Simulation summary

[DFT (PBEsol)] mixed-valence perovskite CsAuI₃: unit-cell volume = 791.2 Å³, number of atoms in the cell = 20, volume per atom = 39.56 Å³
[r2SCAN meta-GGA] CaNi₄In₆ (space group P6̄m2, no. 187): unit-cell volume = 205.1 Å³, number of formula units Z = 1
[HSE06 hybrid DFT] UNi4Al (space group F-43m): unit-cell volume (24 atoms) = 313.6 Å³
[r2SCAN meta-GGA] Heusler ScCu₂In: unit-cell volume = 257.4 Å³, number of atoms in the cell = 16
[DFT (PBEsol)] Zr₂AgAuHg₄ (space group Amm2, no. 38): unit-cell volume (Z = 2) = 314.5 Å³
[PET-OMat-S (machine-learned potential)] Pb₂CaS₃ (space group P3̄m1, no. 164): unit-cell volume = 155.8 Å³, number of formula units Z = 1
[r2SCAN meta-GGA] face-centered cubic Sn: unit-cell volume (4 atoms) = 109.6 Å³
[MACE-MPA-0 (machine-learned potential)] Y₂Ag₄Ga₃Si (space group Amm2, no. 38): unit-cell volume (20 atoms) = 394.8 Å³, volume per atom = 19.74 Å³
[r2SCAN meta-GGA] Zr₂AuAl (space group I4/mmm, no. 139) (remark: doubtful): unit-cell volume (8 atoms) = 153.9 Å³
[r2SCAN meta-GGA] CaRh3B2 (space group P6/mmm): unit-cell volume (6 atoms) = 78.00 Å³
[rev-vdW-DF2] Li3SnGe2 (space group Cmcm): unit-cell volume = 451.2 Å³, number of atoms in the cell = 24
[rev-vdW-DF2] SiNBr (space group P2₁/c, no. 14): unit-cell volume = 245.9 Å³, number of atoms in the cell = 12
[HSE06 hybrid DFT] Ga4AlN4As (space group I-4m2): unit-cell volume = 259.8 Å³, number of atoms in the cell = 20
[r2SCAN meta-GGA] TaHS (space group P3̄m1, no. 164): unit-cell volume = 82.92 Å³, number of atoms in the cell = 6, volume per atom = 13.82 Å³
[CHGNet 0.3.0+D3(BJ) (machine-learned potential)] GeF₄ (space group C2/c, no. 15): unit-cell volume = 305.4 Å³, number of atoms in the cell = 20
[PET-OMAD-S (machine-learned potential)] ordered WGe₀.₅Si₁.₅ (space group Cm, no. 8): unit-cell volume = 165.1 Å³, number of atoms in the cell = 12
[PET-OMat-S (machine-learned potential)] HfZrCr2Mo2 (space group Imm2): unit-cell volume = 199.5 Å³, number of formula units Z = 2
[r²SCAN+SOC] CsPSSe₂ (space group Immm, no. 71): unit-cell volume = 681.0 Å³, number of atoms in the cell = 20
[DFT (PBEsol)] fluorite-type SrCl₂: unit-cell volume (12 atoms) = 328.8 Å³
[PET-OMat-S (machine-learned potential)] ordered K₁.₅Li₁.₅Bi (space group P6̄m2, no. 187): unit-cell volume = 280.7 Å³, number of atoms in the cell = 8
[DFT (PBEsol)] KRbLaYTe2S2 (space group P2/m): unit-cell volume (8 atoms) = 261.9 Å³, volume per atom = 32.73 Å³
[DFT (PBEsol)] Fe₂AsI (space group R3m, no. 160): unit-cell volume (hexagonal axes) = 241.4 Å³, number of atoms in the cell = 12
[PBEsol+D3(BJ)] carobbiite (KF): unit-cell volume (8 atoms) = 142.7 Å³, volume per atom = 17.84 Å³
[DFT (PBEsol)] Sc₃InGa₂Al₄As₁₀ (space group C2, no. 5): unit-cell volume (Z = 2) = 990.3 Å³
[revPBE+D3] Rb₂Zn₃(SeO₃)₄ (space group P2₁/c, no. 14): unit-cell volume (Z = 4) = 1488 Å³
[DFT (PBE)] InN (space group F-43m): unit-cell volume = 128.0 Å³, number of formula units Z = 4, volume per atom = 16.00 Å³
[r2SCAN meta-GGA] Ti₃Fe₂Hg₂ (space group I4/mmm, no. 139): unit-cell volume = 227.2 Å³, number of atoms in the cell = 14
[DFT (PBEsol)] InGa₃Al₄As₈ (space group R3m, no. 160): unit-cell volume (hexagonal axes) = 1127 Å³, number of formula units Z = 3
[MS2] rocksalt YN: unit-cell volume (8 atoms) = 116.2 Å³, volume per atom = 14.52 Å³
[DFT (PBEsol)] BaSnO3 (space group R-3): unit-cell volume (hexagonal axes) = 480.5 Å³, number of formula units Z = 6, volume per atom = 16.02 Å³
[PET-OMAD-S (machine-learned potential)] Cd₂MgHg₂ZnS₆ (space group Cm, no. 8): unit-cell volume (24 atoms) = 564.8 Å³, volume per atom = 23.53 Å³
[DFT (PBEsol)] PdSe2 (space group Pa-3): unit-cell volume (Z = 4) = 233.2 Å³